Calculated properties

| Crystal | Space group | Theory | Result | lab value |
|---|---|---|---|---|
| tetragonal MgMnSe2 | P-4m2 | r²SCAN+rVV10 | hull distance 29 meV/atom; atomization energy per atom 3.84 eV per atom; crystal density 3.89 g/cm^3 | - |
| Mg2CdWN4 | Pmn21 | DFT-r2SCAN | hull distance 45 meV/atom; atomization energy per atom 4.72 eV per atom; crystal density 6.10 g/cm^3; formation energy per atom including spin-orbit coupling -0.757 eV per atom | - |
| monoclinic KMnNpSe3 | P21/m | r²SCAN+rVV10 | hull distance 19 meV/atom; atomization energy per atom 4.40 eV per atom; crystal density 5.34 g/cm^3 | - |
| monoclinic Y5Ir2O12 | C2/m | DFT-r2SCAN | hull distance 9 meV/atom; atomization energy per atom 6.50 eV per atom; crystal density 6.74 g/cm^3; formation energy per atom including spin-orbit coupling -2.889 eV per atom; cohesion energy calculated with SO coupling 6.43 eV per atom | - |
| weissbergite (TlSbS2) | - | r²SCAN+rVV10 | hull distance 0.0 meV/atom; atomization energy per atom 3.24 eV per atom; crystal density 6.06 g/cm^3; formation energy per atom including spin-orbit coupling -0.377 eV per atom | density 5.79 g/cm³ (weissbergite) |
| monoclinic Eu2Ta2O7Cl2 | C2/m | DFT-r2SCAN | hull distance 5 meV/atom; atomization energy per atom 6.32 eV per atom; crystal density 7.49 g/cm^3; formation energy per atom including spin-orbit coupling -3.041 eV per atom | - |
| monoclinic EuB2H6 | C2/m | DFT-r2SCAN | hull distance 14 meV/atom; atomization energy per atom 3.60 eV per atom; crystal density 3.89 g/cm^3 | - |
| CoF2·2H2O | P-1 | r²SCAN+U+rVV10 | hull distance 8 meV/atom; crystal density 3.03 g/cm^3 | - |
| monoclinic K3PuF6 | P21/c | DFT-r2SCAN | hull distance 37 meV/atom; atomization energy per atom 4.52 eV per atom; crystal density 4.06 g/cm^3; formation energy per atom including spin-orbit coupling -3.403 eV per atom | - |
| Na2BiInI6 | R3 | r²SCAN+rVV10 | hull distance 44 meV/atom; atomization energy per atom 2.48 eV per atom; crystal density 4.65 g/cm^3; formation energy per atom including spin-orbit coupling -0.819 eV per atom | - |
| orthorhombic Cs2LiCaI5 | Cmc21 | r²SCAN+rVV10 | hull distance 15 meV/atom; atomization energy per atom 3.13 eV per atom; crystal density 4.02 g/cm^3; formation energy per atom including spin-orbit coupling -1.707 eV per atom | - |
| KAgHfF6 | P312 | DFT-r2SCAN | hull distance 50 meV/atom; atomization energy per atom 4.92 eV per atom; crystal density 4.42 g/cm^3; formation energy per atom including spin-orbit coupling -3.210 eV per atom | - |
| trigonal CdInNpBr6 | P-31c | r²SCAN+U | hull distance 48 meV/atom; crystal density 4.71 g/cm^3 | - |
| SrPuO2(SeO3)2 | P-1 | r²SCAN+U | hull distance 69 meV/atom; crystal density 5.14 g/cm^3 | - |
| tetragonal Pb2InI5 | I4/mcm | r²SCAN+rVV10 | hull distance 16 meV/atom; atomization energy per atom 2.68 eV per atom; crystal density 6.53 g/cm^3; formation energy per atom including spin-orbit coupling -0.592 eV per atom | - |
| Bi2GeTe4 | R-3m | r²SCAN+rVV10 | hull distance 22 meV/atom; atomization energy per atom 2.93 eV per atom; crystal density 7.31 g/cm^3; formation energy per atom including spin-orbit coupling -0.139 eV per atom | density 7.54 g/cm³ (hexagonal), formation enthalpy -114 kJ/mol |
| trigonal HgP2 | P-3m1 | r²SCAN+rVV10 | hull distance 43 meV/atom; atomization energy per atom 2.57 eV per atom; crystal density 6.36 g/cm^3; formation energy per atom including spin-orbit coupling 0.060 eV per atom | - |
| NaNiRuF6 | C2/m | r²SCAN+U | hull distance 108 meV/atom; crystal density 3.49 g/cm^3 | - |
| orthorhombic Cd2RhNpO8 | Cmmm | DFT-r2SCAN | hull distance 121 meV/atom; atomization energy per atom 4.46 eV per atom; crystal density 7.25 g/cm^3; formation energy per atom including spin-orbit coupling -1.604 eV per atom | - |
| triclinic C30H40N2O2S4 | P-1 | r²SCAN+rVV10 | hull distance 129 meV/atom; atomization energy per atom 4.64 eV per atom; crystal density 1.41 g/cm^3 | - |
| monoclinic PuBr2Cl3 | Cm | r²SCAN+rVV10 | hull distance 173 meV/atom; atomization energy per atom 3.27 eV per atom; crystal density 4.62 g/cm^3; formation energy per atom including spin-orbit coupling -1.545 eV per atom | - |
| Tl5PaS5 | C2/m | r²SCAN+rVV10 | hull distance 21 meV/atom; atomization energy per atom 3.94 eV per atom; crystal density 7.37 g/cm^3; formation energy per atom including spin-orbit coupling -0.791 eV per atom | - |
| C14H13NO6 | P-1 | r²SCAN+rVV10 | hull distance 211 meV/atom; atomization energy per atom 5.09 eV per atom; crystal density 1.61 g/cm^3 | - |
| rhombohedral HgCdF6 | R-3 | DFT-r2SCAN | hull distance 89 meV/atom; atomization energy per atom 2.36 eV per atom; crystal density 5.97 g/cm^3; formation energy per atom including spin-orbit coupling -1.526 eV per atom | - |
| rhombohedral Ba3As2S8 | R-3m | r²SCAN+rVV10 | hull distance 42 meV/atom; atomization energy per atom 4.17 eV per atom; crystal density 3.97 g/cm^3 | - |
| orthorhombic C20H10N4O4 | Cmce | r²SCAN+rVV10 | hull distance 251 meV/atom; atomization energy per atom 5.62 eV per atom; crystal density 1.65 g/cm^3 | - |
| triclinic Ag6CuF12 | P-1 | r²SCAN+U | hull distance 21 meV/atom; crystal density 5.78 g/cm^3 | - |
| tetragonal MgCd4O5 | I4/mmm | DFT-r2SCAN | hull distance 60 meV/atom; atomization energy per atom 3.56 eV per atom; crystal density 7.39 g/cm^3 | - |
| rhombohedral Ca2Zr7O16 | R-3 | DFT-r2SCAN | hull distance 0.0 meV/atom; atomization energy per atom 7.26 eV per atom; crystal density 5.22 g/cm^3 | - |
| tetragonal PbBeF4 | I41/amd | DFT-r2SCAN | hull distance 33 meV/atom; atomization energy per atom 4.72 eV per atom; crystal density 5.62 g/cm^3; formation energy per atom including spin-orbit coupling -2.965 eV per atom | - |
| monoclinic GaCrF4 | C2/c | r²SCAN+U | hull distance 95 meV/atom; crystal density 4.08 g/cm^3 | - |
| monoclinic GaHfF5 | C2/c | DFT-r2SCAN | hull distance 158 meV/atom; atomization energy per atom 5.25 eV per atom; crystal density 4.68 g/cm^3; formation energy per atom including spin-orbit coupling -3.303 eV per atom | - |